Calculated properties

At the r2SCAN+rVV10 level, Sr2PH (#166) shows a cell volume (hexagonal axes, 12 atoms) of 311.8 Å³.
At the RPBE level, SnTi2Ba3O9 (#65) shows a cell volume of 419.8 Å³ and a number of atoms in the cell of 30.
At the DFT (PBEsol) level, SrBa3SbBr5 (#44) (remark: doubtful: two programs disagree under PBEsol) shows a cell volume (Z = 2) of 777.4 Å³.
At the r2SCAN meta-GGA level, Fe2CeSi2 (#139) shows a cell volume (Z = 2) of 150.8 Å³.
At the r2SCAN+rVV10 level, Rb23Pb8Sc15O30 (P-1) shows a cell volume (Z = 1) of 1754 Å³.
According to CHGNet 0.3.0 (machine-learned potential), VScCaSrO6 (#82) has a cell volume (Z = 2) of 244.3 Å³ and a volume per atom of 12.22 Å³.
At the r2SCAN meta-GGA level, Co47Si23BH (#6) shows a cell volume (Z = 1) of 745.2 Å³.
At the r2SCAN meta-GGA level, Ni2YSi2 (#57) shows a cell volume of 286.2 Å³, a number of atoms in the cell of 20 and a volume per atom of 14.31 Å³.